When Y2SrBaO5 (space group Cm, monoclinic) is calculated with MACE-MPA-0 (machine-learned potential), the volume of the conventional unit cell (18 atoms) is 311.4 Å³. We ran DFT (r2SCAN) on TlSe-type InKS2 and found that its cell volume V (Z = 4) is 410.0 Å³. We ran OFR2 on Al4Hf3B2 (space group R32, rhombohedral) and found that its cell volume (hexagonal axes) is 405.4 Å³, its number of atoms in the cell is 27 and its volume per atom is 15.01 Å³. When Al2Zr (space group P6/mmm, hexagonal) is calculated with TM, the cell volume (3 atoms) is 53.15 Å³. When ZnNa2O2 (space group P21/c, monoclinic) is calculated with DFT (PBE), the cell volume (Z = 4) is 274.2 Å³. When IrTiO4 (space group Pc, monoclinic) is calculated with DFT (r2SCAN), the cell volume V is 254.6 Å³, the number of atoms in the cell is 24 and the volume per atom is 10.61 Å³. We ran r2SCAN+D4 on wurtzite GaN (space group P63mc, hexagonal) and found that its unit-cell volume is 45.30 Å³, its number of atoms in the cell is 4 and its volume per atom is 11.32 Å³. We ran SevenNet-0 (machine-learned potential) on ZnGe2O5 (space group P-1, triclinic) and found that its unit cell volume (16 atoms) is 177.4 Å³.